Simulation summary

Within DFT (r2SCAN), Na₅Pb₃Sb (P6₃/mcm) is found to have a volume of 28.3 Å³/atom.